{"compound": "TaNiRuZn", "space_group": "F-43m", "method": "r²SCAN", "colour CIELAB (L*)": 77, "colour CIELAB (a*)": 2, "colour CIELAB (b*)": 1, "colour CIELAB (C*)": 2}